Simulation summary

According to r2SCAN+rVV10, ScAlTe₃ (Cmc2₁) has a net magnetic moment of 0.00 μB per formula unit. According to r2SCAN, BaFeAlTe₄ (Imm2) has a net magnetic moment of 0.00 μB per formula unit. At the PBEsol level, FeCo₂Ru₅ (Cmmm) (remark: not the ground state) shows a net magnetic moment of 1.27 μB per formula unit. According to rev-vdW-DF2, LaInTe₂ (I4₁/amd) has a net magnetic moment of 0.00 μB per formula unit. At the r2SCAN level, BaSr₂S₃ (I4/mmm) shows a net magnetic moment of 0.00 μB per formula unit. According to r2SCAN+rVV10, CaZnGa2Ge (I-4m2) has a net magnetic moment of 0.00 μB per formula unit. According to r2SCAN+rVV10, Ac₃AlSe₆ (Cmc2₁) has a net magnetic moment of 0.00 μB per formula unit. According to r2SCAN+rVV10, NbO2Br (Ama2) has a net magnetic moment of 0.00 μB per formula unit.